Calculated properties

crystal & space group & theory & volume of the conventional unit cell (8 atoms) [Å³] & volume per atom [Å³] \\
\hline
ZrCoNi$_{6}$ & #123 & PBEsol & 92.46 & 11.56 \\